TlBa6Ru4NbO18 (P-3m1) by r²SCAN+rVV10 => site magnetic moment (max.) 1.29 Bohr magnetons, saturation magnetic polarisation J_s 0.00 T, energy advantage of parallel spin alignment over the best alternative arrangement -37 meV per magnetic atom
Sr3TaO5 (Cm) by DFT-r2SCAN (remark: the magnetic order is undecided) => site magnetic moment (max.) 0.08 Bohr magnetons, saturation magnetic polarisation J_s 0.08 T
Li5Fe3O8 (Cmc21) by r²SCAN+U (remark: the magnetic order is undecided) => site magnetic moment (max.) 3.93 Bohr magnetons, saturation magnetic polarisation J_s 0.00 T, energy advantage of parallel spin alignment over the best alternative arrangement -7 meV per magnetic atom
CrZrV2O6 (Ibca) by DFT-r2SCAN => site magnetic moment (max.) 2.47 Bohr magnetons, saturation magnetic polarisation J_s 0.00 T, energy advantage of parallel spin alignment over the best alternative arrangement -5 meV per magnetic atom
2H-tantalum(IV) telluride by r²SCAN+rVV10 => site magnetic moment (max.) 0.45 Bohr magnetons, saturation magnetic polarisation J_s 0.00 T, absolute value of the spin polarization at E_F 0.00 %, energy advantage of parallel spin alignment over the best alternative arrangement -12 meV per magnetic atom
Ti8CN3 (C2/m) by DFT-r2SCAN (remark: the magnetic order is undecided) => site magnetic moment (max.) 0.15 Bohr magnetons, saturation magnetic polarisation J_s 0.18 T, absolute value of the spin polarization at E_F 0.00 %, energy advantage of parallel spin alignment over the best alternative arrangement 3 meV per magnetic atom